Within r2SCAN+D3(BJ), trigonal ordered Ta0.5Nb0.5S2 (No. 164) (-2% biaxial strain in the (0001) plane) is found to have a lattice strain Δd/d0 of the (0001) planes of 0.516 %. Within HSE06+D3, a two-dimensional crystal of trigonal H4Mg3O9Si2 (No. 157) (1 layer) is found to have a cleavage energy Ecl of 0.6 J m⁻². SrNi5P2 (Immm) was studied in r2SCAN meta-GGA, where its interband contribution to ε2 at 0.5 eV equals 81, its interband contribution to ε2 at 0.75 eV equals 42, its interband contribution to ε2 at 1 eV equals 24, its interband contribution to ε2 at 1.25 eV equals 20, its interband contribution to ε2 at 1.5 eV equals 19 and its interband contribution to ε2 at 2 eV equals 14. monoclinic O4Y2 (No. 12) (at 300 K) was studied in r2SCAN meta-GGA, where its cutoff frequency for 50% of the phonon heat transport equals 90 1/cm and its cutoff frequency for 90% of the phonon heat transport equals 203 1/cm.